Calculated properties

hybrid DFT (HSE06) run on LiAc2TaO6 [P21/c] finished: cell volume V (20 atoms) = 270.0 Å³, volume per atom = 13.50 Å³
DFT-PBEsol run on Na3InI6 [R-3] finished: cell volume V (hexagonal axes) = 1116 Å³, number of atoms in the cell = 30